First-principles data

According to PBE0, the F-vacancy pair (F_O–V_Zr) in monoclinic zirconia (P2_1/c, no. 14) (remark: F_O–v_Zr can rearrange into a lower defect; v_Zr can rearrange into a lower defect) has a pair binding energy ((F_O-V_Zr)^{3-} from F_O^{+} + V_Zr^{4-}, > 0 is attractive) of 1.61 eV.